- Co₄Ge₃Sb₆Se₃ (space group R3̄, no. 148): DFT-r2SCAN magnetic moment 0.00 μB/atom
- FeMn₃Hf₂ (space group R3̄m, no. 166): DFT-r2SCAN magnetic moment 0.94 μB/atom
- Ni₄La₂GeP₃ (space group P4mm, no. 99): DFT-r2SCAN magnetic moment 0.00 μB/atom
- TlCu(SO4)2 (space group P-3): DFT-r2SCAN magnetic moment 0.17 μB/atom